First-principles data

Tl2TcI2Br4 (C2/m, #12) by r2SCAN+rVV10 -> distance to the next valence band of its spin 0.01 eV
Fr2U2S5 (Cmce, #64) by r2SCAN+rVV10 -> distance to the next valence band of its spin 0.05 eV
NaCrF4 (P2_1/c, #14) by r2SCAN+U -> distance to the next valence band of its spin 0.01 eV
Ba2CoBr6 (P2_1/c, #14) by r2SCAN+U+rVV10 -> distance to the next valence band of its spin 0.11 eV